hexagonal Hf6CoGe2 (space group P-62m, hexagonal) by r2SCAN => number of electrons in occupied 5d states per Hf atom 3.1, occupied Hf 5d band centre relative to EF -1.80 eV, number of electrons in occupied 3d states per Co atom 7.9, occupied Co 3d band centre relative to EF -2.08 eV, number of electrons in occupied 4s states per Ge atom 1.3, occupied Ge 4s band centre relative to EF -8.98 eV
NbAl10 (space group Fd-3m) by r2SCAN => number of electrons in occupied 4d states per Nb atom 5.0, occupied Nb 4d band centre relative to EF -2.69 eV, number of electrons in occupied 3p states per Al atom 2.0, occupied Al 3p band centre relative to EF -3.94 eV
orthorhombic MnFe5Pt6 (space group Cmmm, orthorhombic) by r2SCAN => number of electrons in occupied 3d states per Mn atom 5.5, occupied Mn 3d band centre relative to EF -3.19 eV, number of electrons in occupied 3d states per Fe atom 6.5, occupied Fe 3d band centre relative to EF -3.67 eV, number of electrons in occupied 5d states per Pt atom 9.0, occupied Pt 5d band centre relative to EF -4.02 eV
triclinic C22H16Ag4N14O12 (space group P-1, triclinic) by r²SCAN+rVV10 => number of electrons in occupied 4d states per Ag atom 9.8, band center ε_4d − E_VBM of occupied Ag states -2.17 eV, number of electrons in occupied 2p states per C atom 2.1, band center ε_2p − E_VBM of occupied C states -5.95 eV, number of electrons in occupied 2p states per O atom 4.6, band center ε_2p − E_VBM of occupied O states -3.74 eV
trigonal Nb3SeI4Br3 (space group P3m1, trigonal) by r²SCAN+rVV10 => number of electrons in occupied 4d states per Nb atom 4.1, band center ε_4d − E_VBM of occupied Nb states -2.27 eV, number of electrons in occupied 4p states per Se atom 4.2, band center ε_4p − E_VBM of occupied Se states -2.80 eV, number of electrons in occupied 5p states per I atom 5.2, band center ε_5p − E_VBM of occupied I states -2.54 eV
rhombohedral MnCu4Zn3 (space group R-3m, rhombohedral) by r2SCAN => number of electrons in occupied 3d states per Mn atom 5.6, occupied Mn 3d band centre relative to EF -3.25 eV, number of electrons in occupied 3d states per Cu atom 9.8, occupied Cu 3d band centre relative to EF -3.40 eV, number of electrons in occupied 3d states per Zn atom 10, occupied Zn 3d band centre relative to EF -7.65 eV
monoclinic Pd2SnSi (space group P2_1/m, monoclinic) by r2SCAN => number of electrons in occupied 4d states per Pd atom 9.3, occupied Pd 4d band centre relative to EF -4.09 eV, number of electrons in occupied 5s states per Sn atom 1.5, occupied Sn 5s band centre relative to EF -7.62 eV, number of electrons in occupied 5p states per Sn atom 2.5, occupied Sn 5p band centre relative to EF -3.62 eV
TlTaOBr4 (space group C2) by r²SCAN+rVV10 => number of electrons in occupied 6s states per Tl atom 1.9, band center ε_6s − E_VBM of occupied Tl states -3.56 eV, number of electrons in occupied 6p states per Tl atom 0.6, band center ε_6p − E_VBM of occupied Tl states -2.61 eV, number of electrons in occupied 5d states per Ta atom 2.7, band center ε_5d − E_VBM of occupied Ta states -3.71 eV
monoclinic CsBeH3 (space group C2/m, monoclinic) by r2SCAN => number of electrons in occupied 5p states per Cs atom 5.9, band center ε_5p − E_VBM of occupied Cs states -7.14 eV, number of electrons in occupied 1s states per H atom 1.2, band center ε_1s − E_VBM of occupied H states -1.55 eV
tetragonal Ba2Pt4SnBi3 (space group P-4m2, tetragonal) by r²SCAN+rVV10 => number of electrons in occupied 5p states per Sn atom 2.9, occupied Sn 5p band centre relative to EF -3.02 eV, number of electrons in occupied 6s states per Bi atom 1.8, occupied Bi 6s band centre relative to EF -11.37 eV, number of electrons in occupied 6p states per Bi atom 3.5, occupied Bi 6p band centre relative to EF -3.53 eV
orthorhombic Hg2BeTe3 (space group Cmc2_1, orthorhombic) by r²SCAN+rVV10 => number of electrons in occupied 5d states per Hg atom 10, band center ε_5d − E_VBM of occupied Hg states -7.05 eV, number of electrons in occupied 5s states per Te atom 1.7, band center ε_5s − E_VBM of occupied Te states -11.38 eV, number of electrons in occupied 5p states per Te atom 4.6, band center ε_5p − E_VBM of occupied Te states -2.61 eV
orthorhombic CaCe2RhPt2Pb3 (space group Amm2, orthorhombic) by r2SCAN => number of electrons in occupied 5d states per Ce atom 2.2, occupied Ce 5d band centre relative to EF -2.66 eV, number of electrons in occupied 4f states per Ce atom 1.2, occupied Ce 4f band centre relative to EF -0.33 eV, number of electrons in occupied 4d states per Rh atom 8.4, occupied Rh 4d band centre relative to EF -2.24 eV
trigonal EuRhTeO6 (space group P-31c, trigonal) by r2SCAN => number of electrons in occupied 5s states per Te atom 0.8, occupied Te 5s band centre relative to EF -10.41 eV, number of electrons in occupied 5p states per Te atom 1.2, occupied Te 5p band centre relative to EF -6.67 eV, number of electrons in occupied 2p states per O atom 4.9, occupied O 2p band centre relative to EF -3.88 eV
hexagonal Sc3Pt3Zn2 (space group P6_3/mcm, hexagonal) by r2SCAN => number of electrons in occupied 3d states per Sc atom 1.8, occupied Sc 3d band centre relative to EF -2.49 eV, number of electrons in occupied 5d states per Pt atom 9.1, occupied Pt 5d band centre relative to EF -3.68 eV, number of electrons in occupied 3d states per Zn atom 10, occupied Zn 3d band centre relative to EF -7.39 eV
monoclinic SnSbSe3 (space group P2_1/m, monoclinic) by r²SCAN+rVV10 => number of electrons in occupied 5s states per Sn atom 1.6, occupied Sn 5s band centre relative to EF -6.64 eV, number of electrons in occupied 5p states per Sn atom 1.9, number of electrons in occupied 5s states per Sb atom 1.9, occupied Sb 5s band centre relative to EF -8.77 eV, number of electrons in occupied 5p states per Sb atom 2.5
orthorhombic CoNi5Zn6 (space group Cmmm, orthorhombic) by r2SCAN => number of electrons in occupied 3d states per Co atom 8.1, occupied Co 3d band centre relative to EF -1.89 eV, number of electrons in occupied 3d states per Ni atom 9.1, occupied Ni 3d band centre relative to EF -1.77 eV, number of electrons in occupied 3d states per Zn atom 10, occupied Zn 3d band centre relative to EF -7.39 eV